Computed values

## rubidium chromium telluride RbCrTe2 in #160
r2SCAN+rVV10 results
convex hull distance ΔE_hull: 0.0 meV per atom
cohesive energy: 3.19 eV atom⁻¹
density: 5.34 g/cc
ΔHf (incl. SOC): -0.787 eV atom⁻¹